First-principles data

BaZn$_{3}$F$_{9}$ (No. 191) by r²SCAN → ρλ along the worst axis 60.9 ×10⁻¹⁶ Ω m², transport spin polarisation -67 %
UFeGeN (No. 129) by r²SCAN → ρλ along the worst axis 24.1 ×10⁻¹⁶ Ω m², transport spin polarisation 10 %
FePd$_{4}$Zn$_{3}$ (No. 123) by r²SCAN → ρλ along the worst axis 16.3 ×10⁻¹⁶ Ω m²
BaNiSn3 (I4mm) by r²SCAN → ρλ along the worst axis 24.6 ×10⁻¹⁶ Ω m²